| formula | symmetry | functional | result |
|---|---|---|---|
| GaInMgS4 | Imma | r2SCAN meta-GGA | principal component of the electric field gradient at the magnesium site 0.37 ×10²¹ V/m²; ηQ(Mg) 0.30; size of the Mg NMR quadrupolar coupling CQ 1.80 MHz; maximum magnesium nuclear quadrupole resonance (NQR) frequency 0.529 MHz; principal component of the electric field gradient at the indium site -2.17 ×10²¹ V/m²; ηQ(In) 0.65 |
| C2GeHf4In | P-6m2 | r2SCAN meta-GGA | principal component of the electric field gradient at the indium site -25.0 ×10²¹ V/m²; ηQ(In) 0.00; size of the In NMR quadrupolar coupling CQ 467 MHz; maximum indium nuclear quadrupole resonance (NQR) frequency 77.9 MHz; principal component of the electric field gradient at the germanium site -20.8 ×10²¹ V/m²; ηQ(Ge) 0.00 |
| B4Co4MgSc | P4/mmm | r2SCAN meta-GGA | principal component of the electric field gradient at the scandium site -4.45 ×10²¹ V/m²; ηQ(Sc) 0.00; size of the Sc NMR quadrupolar coupling CQ 23.7 MHz; maximum scandium nuclear quadrupole resonance (NQR) frequency 5.07 MHz; principal component of the electric field gradient at the magnesium site -1.92 ×10²¹ V/m²; ηQ(Mg) 0.00 |
| CrNi5Pt2 | Pbam | r2SCAN meta-GGA | principal component of the electric field gradient at the chromium site 2.02 ×10²¹ V/m²; ηQ(Cr) 0.04; size of the Cr NMR quadrupolar coupling CQ 7.32 MHz; maximum chromium nuclear quadrupole resonance (NQR) frequency 3.66 MHz |
| Zr2TaNi | P4/mmm | r2SCAN meta-GGA | principal component of the electric field gradient at the zirconium site -2.56 ×10²¹ V/m²; ηQ(Zr) 0.00; size of the Zr NMR quadrupolar coupling CQ 10.9 MHz; maximum zirconium nuclear quadrupole resonance (NQR) frequency 3.27 MHz; principal component of the electric field gradient at the tantalum site 0.67 ×10²¹ V/m²; ηQ(Ta) 0.00 |
| Sc4Cu2ZnGa | R-3m | r2SCAN meta-GGA | principal component of the electric field gradient at the copper site 0.17 ×10²¹ V/m²; ηQ(Cu) 0.00; size of the Cu NMR quadrupolar coupling CQ 0.895 MHz; maximum copper nuclear quadrupole resonance (NQR) frequency 0.447 MHz; principal component of the electric field gradient at the zinc site -0.06 ×10²¹ V/m²; ηQ(Zn) 0.00 |
| CeCs4La3Te8 | R-3m | r²SCAN+rVV10 | principal component of the electric field gradient at the lanthanum site 2.22 ×10²¹ V/m²; ηQ(La) 0.11; size of the La NMR quadrupolar coupling CQ 11.0 MHz; maximum lanthanum nuclear quadrupole resonance (NQR) frequency 2.36 MHz |
| GaK2NaP2 | Ibam | r²SCAN+rVV10 | principal component of the electric field gradient at the phosphorus site -5.76 ×10²¹ V/m²; ηQ(P) 0.22 |
| Cl6OSr4 | P6_3mc | r²SCAN+rVV10 | principal component of the electric field gradient at the oxygen site 0.53 ×10²¹ V/m²; ηQ(O) 0.00; size of the O NMR quadrupolar coupling CQ 0.330 MHz; maximum oxygen nuclear quadrupole resonance (NQR) frequency 0.099 MHz |
| C19H12F4I2O2S | P-1 | r²SCAN+rVV10 | principal component of the electric field gradient at the sulfur site -19.4 ×10²¹ V/m²; ηQ(S) 0.26; size of the S NMR quadrupolar coupling CQ 32.5 MHz; maximum sulfur nuclear quadrupole resonance (NQR) frequency 16.4 MHz |
| Hf3Sb | I-4 | r2SCAN meta-GGA | principal component of the electric field gradient at the antimony site 6.33 ×10²¹ V/m²; ηQ(Sb) 0.14; size of the Sb NMR quadrupolar coupling CQ 83.2 MHz; maximum antimony nuclear quadrupole resonance (NQR) frequency 24.8 MHz |
| Cr4FeV5 | P4/mmm | r2SCAN meta-GGA | principal component of the electric field gradient at the iron site -2.75 ×10²¹ V/m²; ηQ(Fe) 0.00 |
| TiNb12Al3 | Pmmm | r2SCAN meta-GGA | principal component of the electric field gradient at the titanium site -0.57 ×10²¹ V/m²; ηQ(Ti) 0.72; size of the Ti NMR quadrupolar coupling CQ 3.43 MHz; maximum titanium nuclear quadrupole resonance (NQR) frequency 0.693 MHz |
| BCTh | P4_122 | r2SCAN meta-GGA | principal component of the electric field gradient at the thorium site 7.80 ×10²¹ V/m²; ηQ(Th) 0.46; size of the Th NMR quadrupolar coupling CQ 586 MHz; maximum thorium nuclear quadrupole resonance (NQR) frequency 169 MHz; principal component of the electric field gradient at the boron site -2.17 ×10²¹ V/m²; ηQ(B) 0.19 |
| Li4Ba3Si2N6 | C2/m | r2SCAN meta-GGA | principal component of the electric field gradient at the lithium site 0.31 ×10²¹ V/m²; ηQ(Li) 0.07; size of the Li NMR quadrupolar coupling CQ 0.301 MHz; maximum lithium nuclear quadrupole resonance (NQR) frequency 0.151 MHz; principal component of the electric field gradient at the silicon site 4.11 ×10²¹ V/m²; ηQ(Si) 0.50 |
| C10H14Cl2MnN2O2 | P-1 | r²SCAN+rVV10 | principal component of the electric field gradient at the nitrogen site -7.34 ×10²¹ V/m²; ηQ(N) 0.19; size of the N NMR quadrupolar coupling CQ 3.63 MHz; maximum nitrogen nuclear quadrupole resonance (NQR) frequency 2.89 MHz; principal component of the electric field gradient at the manganese site -4.83 ×10²¹ V/m²; ηQ(Mn) 0.59 |
| Cr2F12Mg | P-1 | r²SCAN+U+rVV10 | principal component of the electric field gradient at the magnesium site -0.36 ×10²¹ V/m²; ηQ(Mg) 0.33; size of the Mg NMR quadrupolar coupling CQ 1.75 MHz; maximum magnesium nuclear quadrupole resonance (NQR) frequency 0.515 MHz; principal component of the electric field gradient at the chromium site 10.3 ×10²¹ V/m²; ηQ(Cr) 0.67 |
| Sc5RuIr4 | P4/mmm | r2SCAN meta-GGA | principal component of the electric field gradient at the ruthenium site 2.25 ×10²¹ V/m²; ηQ(Ru) 0.00; size of the Ru NMR quadrupolar coupling CQ 25.0 MHz; maximum ruthenium nuclear quadrupole resonance (NQR) frequency 7.51 MHz |
| B3SnTa4 | P6_3/mmc | r2SCAN meta-GGA | principal component of the electric field gradient at the tin site -23.6 ×10²¹ V/m²; ηQ(Sn) 0.00 |
| BeF4LiRb | P6_3 | r2SCAN meta-GGA | principal component of the electric field gradient at the rubidium site -2.81 ×10²¹ V/m²; ηQ(Rb) 0.00; size of the Rb NMR quadrupolar coupling CQ 9.08 MHz; maximum rubidium nuclear quadrupole resonance (NQR) frequency 4.54 MHz; principal component of the electric field gradient at the lithium site 0.044 ×10²¹ V/m²; ηQ(Li) 0.00 |
| FeIrSb2Ti2 | R3m | r2SCAN meta-GGA | principal component of the electric field gradient at the iron site -0.36 ×10²¹ V/m²; ηQ(Fe) 0.00 |
| MnSb2Ti6 | P-62m | r2SCAN meta-GGA | principal component of the electric field gradient at the manganese site 4.09 ×10²¹ V/m²; ηQ(Mn) 0.01; size of the Mn NMR quadrupolar coupling CQ 32.6 MHz; maximum manganese nuclear quadrupole resonance (NQR) frequency 9.78 MHz; principal component of the electric field gradient at the antimony site 5.70 ×10²¹ V/m²; ηQ(Sb) 0.04 |
| FeRh2Al8 | Immm | r2SCAN meta-GGA | principal component of the electric field gradient at the iron site -3.82 ×10²¹ V/m²; ηQ(Fe) 0.04; principal component of the electric field gradient at the rhodium site -4.17 ×10²¹ V/m²; ηQ(Rh) 0.46 |
| F6KPtTl | P-31c | r2SCAN meta-GGA | principal component of the electric field gradient at the potassium site 1.84 ×10²¹ V/m²; ηQ(K) 0.00; size of the K NMR quadrupolar coupling CQ 2.68 MHz; maximum potassium nuclear quadrupole resonance (NQR) frequency 1.34 MHz; principal component of the electric field gradient at the thallium site 6.57 ×10²¹ V/m²; ηQ(Tl) 0.00 |